compound, symmetry, system, method, remark, result, measured
MgTi, #67, -, r2SCAN, -, bare Drude plasma energy 3.55 eV; lowest of the three principal unscreened plasma energies 2.62 eV; ħω of the lowest plasmon 12.45 eV; plasmonic quality factor −ε1/ε2 at 633 nm 0.05; opaque-surface solar absorptance α_sol 36 %; daylight transmittance of a 10 nm film 14 %, -
BaPd2Sb2, #139, -, r2SCAN+rVV10, -, resistivity–mean free path product along the worst axis 17.8 ×10⁻¹⁶ Ω m², -
KZn2(BO3)Br2, R32, -, r2SCAN, -, VB1–VB2 splitting 0.20 eV, -
Cu2Al9, #14, +2.25% shear strain between [010] and [100], EAM (force field), -, strain energy per atom 0.484 meV/atom; shear stress component 0.467 GPa, -
BiAl2Te4, #126, -, r2SCAN+rVV10, -, "hole effective mass in the ab plane 0.44 m₀; c-axis hole mass mh,c 1.4 m₀", -
vertical HgI2/SnS heterostructure of monolayers, -, -, HSE06 with r2SCAN's spin-orbit shift, -, calculated bandgap of SnS 2.126 eV; calculated bandgap of HgI2 2.560 eV, -
TeO3, #12, -, r2SCAN+rVV10 shifted to the HSE06 gap, -, zero-frequency electronic refractive index 1.88; optical dielectric constant 3.53; refractive index at 589 nm 1.91; long-wavelength Δn 0.093; birefringence at a wavelength of 589 nm 0.095; constringence 35, -
amorphous Si20.3Mg11.5Al6.5O61.8, -, -, r2SCAN+rVV10, a learned potential made the glass, amorphous limit of thermal conductivity (Cahill–Pohl) at 300 K 1.2 W/m·K; Cahill minimum lattice thermal conductivity κ_min at high temperature 1.4 W/m·K; longitudinal elastic wave speed 6.40 km s⁻¹; S-wave velocity 3.62 km s⁻¹, -
NbF3, #65, -, r2SCAN, -, average volume per atom 16.5 Å³/atom, -
MgPdAl, #74, -, r2SCAN+rVV10, -, modulus of rigidity 64 GPa; modulus of elasticity in tension 160 GPa, -
AuSn2P, #160, -, r2SCAN, -, real part of the relative permittivity at 633 nm -22; imaginary relative permittivity (2nk) at 633 nm 28, -
SbTe5, #10, -, r2SCAN+rVV10, -, D_calc 6.64 g/cm^3; formation energy ΔEcp relative to the most competing phases 67 meV/atom; cohesive energy (E_coh) 2.54 eV atom⁻¹; electronic density of states at the Fermi level N(EF) 0.464 per eV per atom, -
Sr8Cr3N8, #12, -, r2SCAN, -, ΔE to next VB (same spin) 0.02 eV, -
K4BaSi3O9, #40, -, r2SCAN, -, specific heat cv at 298 K 0.607 J g⁻¹ K⁻¹, -
SnPo, #160, -, r2SCAN+rVV10, -, first-neighbor distance r(Sn–Po) 3.12 Å, -
SrRhGa3, #194, -, r2SCAN, -, interband ε2 at 0.5 eV 54; interband ε2 at 0.75 eV 41; interband ε2 at 1 eV 26; interband ε2 at 1.25 eV 20; interband ε2 at 1.5 eV 18; interband ε2 at 2 eV 14, -
Pd4Pt4Ag, #139, -, r2SCAN, -, interband ε2 at 0.5 eV 143; interband ε2 at 0.75 eV 80; interband ε2 at 1 eV 52; interband ε2 at 1.25 eV 39; interband ε2 at 1.5 eV 28; interband ε2 at 2 eV 18, -
La2Ti4O11, #15, conduction-band electrons, r2SCAN + spin-orbit coupling, "The electrons are so heavy that they may hop rather than move in bands, which the calculation assumes", "S (900 K, doping 1e+18 cm⁻³) -813 μV/K; S (900 K, doping 1e+19 cm⁻³) -614 μV/K; S (900 K, doping 1e+20 cm⁻³) -416 μV/K; S (900 K, doping 1e+21 cm⁻³) -216 μV/K", -
AgHgS, #14, -, r2SCAN, -, net spin moment 0.00 μB per atom, -
ScCr2S4, #74, -, HSE06, -, calculated Eg 0.00 eV, -
LaPt3Sn, #107, -, r2SCAN, -, mean Bader basin volume V_Bader of La 21.0 Å3; mean Bader basin volume V_Bader of Pt 21.7 Å3; mean Bader basin volume V_Bader of Sn 19.1 Å3, -
F-43m InAs(110) on F-43m ZnS(110), -, -, r2SCAN+rVV10, -, interface separation energy 0.38 J/m^2; shortest interatomic distance across the interface 2.33 Å; interface dipole Δ -0.21 eV, -
As2Te3, #36, -, G0W0 with spin-orbit coupling, -, calculated Eg 1.37 eV, "As2Te3 (amorphous): optical gap 0.82 eV (298 K, Tauc extrapolation, optical absorption)"
amorphous AlN, -, substitutional Mo on the Al site, HSE06, this method failed its lab check in oxides; a learned potential made the glass, "CTL standard deviation across sites, (+3/+2), relative to E_VBM 0.19 eV; CTL standard deviation across sites, (+2/+1), relative to E_VBM 0.21 eV; CTL standard deviation across sites, (+1/0), relative to E_VBM 0.42 eV; CTL standard deviation across sites, (0/-1), relative to E_VBM 0.39 eV", -
BaLaBiNiO6, P1, -, r2SCAN+U, -, net spin moment 0.00 μB per atom, -
Li2SiF6, P-31m, -, LDA, -, calculated Eg 8.40 eV, -
orthorhombic ScAlN2(010) [wurtzite (10-10)]/Ruddlesden-Popper Ba2ZrS4(001) heterointerface, -, -, r2SCAN+rVV10 with HSE06 band edges, -, hole barrier from ScAlN2 into Ba2ZrS4 0.81 eV; electron barrier from Ba2ZrS4 into ScAlN2 3.65 eV, -
Rb2K2ZnP2, R-3m, -, r2SCAN+rVV10, -, effective mass of conduction electrons within the a–b plane 0.31 m₀; electron mass parallel to the c-axis 0.28 m₀, -
Ba2Pt2Al, R-3m, -, r2SCAN+rVV10, -, density of states at the Fermi level 0.55 per eV per atom, -
ScRh2NiB, #123, -, WC, -, electronic DOS in a window of about ±0.2 eV centered on the Fermi energy 0.067 states/eV per atom, -
cubic NaBr(110) contacted by monoclinic Ta2Te3(20-1), -, -, r2SCAN+rVV10 with HSE06 band edges, this method failed a lab check: a barrier's change between two metals on one substrate, Schottky barrier to the conduction band 3.22 eV; Schottky barrier to the valence band 2.12 eV, -
BaHgSiS4, #40, -, r2SCAN+rVV10 shifted to the HSE06 gap, -, na(589 nm) 2.28; refractive index nb at 589 nm 2.36; refractive index along the c axis at 589 nm 2.48, -